Calculated properties

orthorhombic CsNa2FeO3 (Cmcm) was studied in r²SCAN+U, by a search for non-collinear orders, where its total magnetization from a noncollinear calculation equals 0.00 μB per formula unit.